According to r2SCAN, Cs2PtHg in P-3m1 has a distance between the nearest platinum and mercury atoms of 2.66 Å and a distance between the nearest cesium and platinum atoms of 3.59 Å.
At the r2SCAN+U level, Li2ZnMn3O8 in P213 shows a distance between the nearest manganese and oxygen atoms of 1.84 Å, a distance between the nearest zinc and oxygen atoms of 1.94 Å and a distance between the nearest lithium and oxygen atoms of 1.95 Å.